Simulation summary

* Ba$_{2}$MnTeO$_{6}$ (Fm-3m): PET-OMat-S (machine-learned potential) shear modulus (Hill average) 59.71 GPa, Young's modulus (Hill average) 152.3 GPa, elastic constant C11 171.2 GPa, elastic constant C12 84.22 GPa, elastic constant C44 73.85 GPa, Poisson's ratio (Hill average) 0.276
* TaPt (P4/mmm): PET-OMAD-S (machine-learned potential) shear modulus (Hill average) 120.8 GPa, Young's modulus (Hill average) 309.5 GPa, elastic constant C11 428.7 GPa, elastic constant C12 97.62 GPa, elastic constant C13 166.3 GPa, elastic constant C33 409.8 GPa